Ba2GdNbO6 (space group I4/m) / HSE06+D3 / cell volume V: 297.2 Å³ / number of atoms in the cell: 20 / volume per atom: 14.86 Å³
TaNbV (space group Imma, no. 74) / PET-OMat-S (machine-learned potential) / volume of the conventional unit cell (12 atoms): 204.5 Å³ / volume per atom: 17.04 Å³
SrCaAu3Ag (space group C2, no. 5) / PET-OMat-S (machine-learned potential) / volume of the conventional unit cell (24 atoms): 594.7 Å³
fcc Cu / r2SCAN+SOC / unit cell volume: 45.77 Å³ / number of atoms in the cell: 4 / volume per atom: 11.44 Å³
CoNi2Si6 (space group I4/mmm) / revPBE / volume of the unit cell: 240.4 Å³ / number of formula units Z: 2 / volume per atom: 13.35 Å³
Hf3VMn8 (space group P3m1, no. 156) / r2SCAN / unit-cell volume (12 atoms): 185.2 Å³
Sr3RhC3P2N (space group Pm, no. 6) / SevenNet-l3i5 (machine-learned potential) / unit cell volume: 460.6 Å³ / number of formula units Z: 2 / volume per atom: 23.03 Å³
SrPdP6 (space group C2/m) / r2SCAN / unit cell volume (16 atoms): 346.5 Å³ / volume per atom: 21.66 Å³
Pb2CaSbBr2Cl (space group P4/mmm) / OFR2 / cell volume: 231.0 Å³ / number of atoms in the cell: 7
Zn4S3Se (space group P3m1, no. 156) / PET-MAD-S 1.6 (machine-learned potential) / cell volume V: 162.9 Å³ / number of formula units Z: 1 / volume per atom: 20.36 Å³
AgCu2InS4 (space group I-42m, no. 121) / PBEsol+D3(BJ) / conventional cell volume: 310.2 Å³ / number of atoms in the cell: 16
La4AlGa3O12 (space group P-1, no. 2) / HSE06 / volume of the unit cell: 230.8 Å³ / number of atoms in the cell: 20
rock-salt PuSb / PBEsol / cell volume: 233.3 Å³ / number of atoms in the cell: 8 / volume per atom: 29.17 Å³
AuPd5Sn6 (space group P-3m1) / PBEsol / unit cell volume: 241.6 Å³ / number of atoms in the cell: 12
Mg2AgGaTe3Se (space group P1, no. 1) / HSE06 / volume of the conventional unit cell (8 atoms): 244.1 Å³
ZrMoNb2N4 (space group P-6m2, no. 187) / PBEsol / unit-cell volume (Z = 1): 84.54 Å³